{"compound": "HfSeTe", "space_group": "P3m1", "system": "sheet, 1 layer", "method": "PBE+D3(BJ)", "cleavage energy [J/m²]": 0.45}
{"compound": "rhombohedral ScGeBiTe4", "space_group": "R3m", "system": "freestanding sheet, 1-layer-thick film", "method": "r²SCAN+rVV10", "cleavage energy [J/m²]": 0.38}